Simulation summary

- monazite-type CaSO4: r²SCAN root mean square displacement (RMSD) of Ca along the crystallographic a axis at 298 K 0.094 Å, rms displacement of Ca along the b axis at 298 K 0.090 Å, rms vibrational amplitude of calcium in the c direction at 298 K 0.093 Å, root mean square displacement (RMSD) of S along the crystallographic a axis at 298 K 0.075 Å, rms displacement of S along the b axis at 298 K 0.077 Å, rms vibrational amplitude of sulfur in the c direction at 298 K 0.077 Å
- D019 Fe3Ge (P63/mmc, #194): r²SCAN rms vibrational amplitude of iron in the c direction at 298 K 0.080 Å, r.m.s. amplitude of thermal vibration of Fe transverse to the c-axis at T = 298 K 0.079 Å, rms vibrational amplitude of germanium in the c direction at 298 K 0.078 Å, r.m.s. amplitude of thermal vibration of Ge transverse to the c-axis at T = 298 K 0.071 Å
- Al2(SeO3)3 (P63/m, #176): r²SCAN rms vibrational amplitude of aluminum in the c direction at 298 K 0.068 Å, r.m.s. amplitude of thermal vibration of Al transverse to the c-axis at T = 298 K 0.096 Å, rms vibrational amplitude of selenium in the c direction at 298 K 0.073 Å, r.m.s. amplitude of thermal vibration of Se transverse to the c-axis at T = 298 K 0.086 Å, rms vibrational amplitude of oxygen in the c direction at 298 K 0.090 Å, r.m.s. amplitude of thermal vibration of O transverse to the c-axis at T = 298 K 0.109 Å
- Sr3B2S6 (C2/c): r²SCAN root mean square displacement (RMSD) of S along the crystallographic a axis at 298 K 0.116 Å, rms displacement of S along the b axis at 298 K 0.099 Å, rms vibrational amplitude of sulfur in the c direction at 298 K 0.107 Å
- V2O3F (Imma, #74): r2SCAN+U root mean square displacement (RMSD) of F along the crystallographic a axis at 298 K 0.073 Å, rms displacement of F along the b axis at 298 K 0.098 Å, rms vibrational amplitude of fluorine in the c direction at 298 K 0.081 Å
- SrYAgTe2Se (Cmcm, #63): r2SCAN+rVV10 root mean square displacement (RMSD) of Se along the crystallographic a axis at 298 K 0.098 Å, rms displacement of Se along the b axis at 298 K 0.105 Å, rms vibrational amplitude of selenium in the c direction at 298 K 0.096 Å
- Y3CrS6 (Pnnm, #58): r²SCAN root mean square displacement (RMSD) of S along the crystallographic a axis at 298 K 0.081 Å, rms displacement of S along the b axis at 298 K 0.079 Å, rms vibrational amplitude of sulfur in the c direction at 298 K 0.077 Å
- Y2InSbO7 (Imma, #74): r²SCAN root mean square displacement (RMSD) of Y along the crystallographic a axis at 298 K 0.084 Å, rms displacement of Y along the b axis at 298 K 0.070 Å, rms vibrational amplitude of yttrium in the c direction at 298 K 0.084 Å, root mean square displacement (RMSD) of In along the crystallographic a axis at 298 K 0.062 Å, rms displacement of In along the b axis at 298 K 0.058 Å, rms vibrational amplitude of indium in the c direction at 298 K 0.060 Å
- Ga2Al2GeO8 (C2/m, #12): r²SCAN root mean square displacement (RMSD) of Ge along the crystallographic a axis at 298 K 0.065 Å, rms displacement of Ge along the b axis at 298 K 0.051 Å, rms vibrational amplitude of germanium in the c direction at 298 K 0.057 Å, root mean square displacement (RMSD) of O along the crystallographic a axis at 298 K 0.074 Å, rms displacement of O along the b axis at 298 K 0.062 Å, rms vibrational amplitude of oxygen in the c direction at 298 K 0.073 Å
- Ag2CuF6 (P21/c): r²SCAN root mean square displacement (RMSD) of F along the crystallographic a axis at 298 K 0.147 Å, rms displacement of F along the b axis at 298 K 0.142 Å, rms vibrational amplitude of fluorine in the c direction at 298 K 0.125 Å
- ZnFeCrO4 (Imma): r2SCAN+U root mean square displacement (RMSD) of Cr along the crystallographic a axis at 298 K 0.060 Å, rms displacement of Cr along the b axis at 298 K 0.054 Å, rms vibrational amplitude of chromium in the c direction at 298 K 0.058 Å, root mean square displacement (RMSD) of O along the crystallographic a axis at 298 K 0.069 Å, rms displacement of O along the b axis at 298 K 0.068 Å, rms vibrational amplitude of oxygen in the c direction at 298 K 0.068 Å
- Ca2CdTeO6 (P21/c, #14): r²SCAN root mean square displacement (RMSD) of Te along the crystallographic a axis at 298 K 0.059 Å, rms displacement of Te along the b axis at 298 K 0.056 Å, rms vibrational amplitude of tellurium in the c direction at 298 K 0.059 Å, root mean square displacement (RMSD) of O along the crystallographic a axis at 298 K 0.092 Å, rms displacement of O along the b axis at 298 K 0.089 Å, rms vibrational amplitude of oxygen in the c direction at 298 K 0.096 Å
- CuTaO3 (C2/m): r²SCAN root mean square displacement (RMSD) of Cu along the crystallographic a axis at 298 K 0.118 Å, rms displacement of Cu along the b axis at 298 K 0.130 Å, rms vibrational amplitude of copper in the c direction at 298 K 0.089 Å, root mean square displacement (RMSD) of Ta along the crystallographic a axis at 298 K 0.081 Å, rms displacement of Ta along the b axis at 298 K 0.079 Å, rms vibrational amplitude of tantalum in the c direction at 298 K 0.087 Å
- NbO(PO4) (Pna21, #33): r²SCAN root mean square displacement (RMSD) of Nb along the crystallographic a axis at 298 K 0.070 Å, rms displacement of Nb along the b axis at 298 K 0.067 Å, rms vibrational amplitude of niobium in the c direction at 298 K 0.069 Å, root mean square displacement (RMSD) of P along the crystallographic a axis at 298 K 0.067 Å, rms displacement of P along the b axis at 298 K 0.070 Å, rms vibrational amplitude of phosphorus in the c direction at 298 K 0.070 Å
- CaFe2O4-type BaDy2S4: r2SCAN+rVV10 root mean square displacement (RMSD) of Ba along the crystallographic a axis at 298 K 0.093 Å, rms displacement of Ba along the b axis at 298 K 0.085 Å, rms vibrational amplitude of barium in the c direction at 298 K 0.095 Å, root mean square displacement (RMSD) of Dy along the crystallographic a axis at 298 K 0.089 Å, rms displacement of Dy along the b axis at 298 K 0.079 Å, rms vibrational amplitude of dysprosium in the c direction at 298 K 0.084 Å
- Sr2CaPtO6 (P21/c, #14): r²SCAN root mean square displacement (RMSD) of Sr along the crystallographic a axis at 298 K 0.095 Å, rms displacement of Sr along the b axis at 298 K 0.095 Å, rms vibrational amplitude of strontium in the c direction at 298 K 0.093 Å, root mean square displacement (RMSD) of Ca along the crystallographic a axis at 298 K 0.074 Å, rms displacement of Ca along the b axis at 298 K 0.073 Å, rms vibrational amplitude of calcium in the c direction at 298 K 0.074 Å
- UVSe3 (Pnma, #62): r²SCAN root mean square displacement (RMSD) of U along the crystallographic a axis at 298 K 0.074 Å, rms displacement of U along the b axis at 298 K 0.109 Å, rms vibrational amplitude of uranium in the c direction at 298 K 0.097 Å, root mean square displacement (RMSD) of V along the crystallographic a axis at 298 K 0.088 Å, rms displacement of V along the b axis at 298 K 0.087 Å, rms vibrational amplitude of vanadium in the c direction at 298 K 0.092 Å
- α-CrPO4-type SrCo2Fe(PO4)3: r2SCAN+U root mean square displacement (RMSD) of Fe along the crystallographic a axis at 298 K 0.057 Å, rms displacement of Fe along the b axis at 298 K 0.074 Å, rms vibrational amplitude of iron in the c direction at 298 K 0.067 Å, root mean square displacement (RMSD) of P along the crystallographic a axis at 298 K 0.066 Å, rms displacement of P along the b axis at 298 K 0.063 Å, rms vibrational amplitude of phosphorus in the c direction at 298 K 0.063 Å
- SrCuScSe2S (Cmcm, #63): r²SCAN root mean square displacement (RMSD) of S along the crystallographic a axis at 298 K 0.082 Å, rms displacement of S along the b axis at 298 K 0.090 Å, rms vibrational amplitude of sulfur in the c direction at 298 K 0.083 Å
- Na5PuO6 (C2/m, #12): r²SCAN root mean square displacement (RMSD) of Na along the crystallographic a axis at 298 K 0.138 Å, rms displacement of Na along the b axis at 298 K 0.104 Å, rms vibrational amplitude of sodium in the c direction at 298 K 0.138 Å, root mean square displacement (RMSD) of Pu along the crystallographic a axis at 298 K 0.067 Å, rms displacement of Pu along the b axis at 298 K 0.065 Å, rms vibrational amplitude of plutonium in the c direction at 298 K 0.070 Å
- cuspidine (Ca4Si2O7F2): r²SCAN root mean square displacement (RMSD) of O along the crystallographic a axis at 298 K 0.097 Å, rms displacement of O along the b axis at 298 K 0.097 Å, rms vibrational amplitude of oxygen in the c direction at 298 K 0.110 Å, root mean square displacement (RMSD) of F along the crystallographic a axis at 298 K 0.099 Å, rms displacement of F along the b axis at 298 K 0.097 Å, rms vibrational amplitude of fluorine in the c direction at 298 K 0.092 Å
- YTiSbO6 (P-31c, #163): r²SCAN rms vibrational amplitude of yttrium in the c direction at 298 K 0.063 Å, r.m.s. amplitude of thermal vibration of Y transverse to the c-axis at T = 298 K 0.076 Å, rms vibrational amplitude of titanium in the c direction at 298 K 0.086 Å, r.m.s. amplitude of thermal vibration of Ti transverse to the c-axis at T = 298 K 0.062 Å, rms vibrational amplitude of antimony in the c direction at 298 K 0.068 Å, r.m.s. amplitude of thermal vibration of Sb transverse to the c-axis at T = 298 K 0.056 Å
- V3S4 (P63/m): r²SCAN rms vibrational amplitude of vanadium in the c direction at 298 K 0.079 Å, r.m.s. amplitude of thermal vibration of V transverse to the c-axis at T = 298 K 0.084 Å, rms vibrational amplitude of sulfur in the c direction at 298 K 0.076 Å, r.m.s. amplitude of thermal vibration of S transverse to the c-axis at T = 298 K 0.080 Å
- HgMoO4 (C2/c): r²SCAN root mean square displacement (RMSD) of O along the crystallographic a axis at 298 K 0.108 Å, rms displacement of O along the b axis at 298 K 0.115 Å, rms vibrational amplitude of oxygen in the c direction at 298 K 0.113 Å
- YAuIn (P-62m, #189): r²SCAN rms vibrational amplitude of yttrium in the c direction at 298 K 0.085 Å, r.m.s. amplitude of thermal vibration of Y transverse to the c-axis at T = 298 K 0.088 Å, rms vibrational amplitude of gold in the c direction at 298 K 0.108 Å, r.m.s. amplitude of thermal vibration of Au transverse to the c-axis at T = 298 K 0.087 Å, rms vibrational amplitude of indium in the c direction at 298 K 0.099 Å, r.m.s. amplitude of thermal vibration of In transverse to the c-axis at T = 298 K 0.085 Å
- Sr2MgAs2 (Cmc21): r2SCAN+rVV10 root mean square displacement (RMSD) of As along the crystallographic a axis at 298 K 0.085 Å, rms displacement of As along the b axis at 298 K 0.097 Å, rms vibrational amplitude of arsenic in the c direction at 298 K 0.104 Å
- CaNi4O8 (R-3m, #166): r2SCAN+U rms vibrational amplitude of calcium in the c direction at 298 K 0.083 Å, r.m.s. amplitude of thermal vibration of Ca transverse to the c-axis at T = 298 K 0.097 Å, rms vibrational amplitude of nickel in the c direction at 298 K 0.088 Å, r.m.s. amplitude of thermal vibration of Ni transverse to the c-axis at T = 298 K 0.052 Å, rms vibrational amplitude of oxygen in the c direction at 298 K 0.092 Å, r.m.s. amplitude of thermal vibration of O transverse to the c-axis at T = 298 K 0.067 Å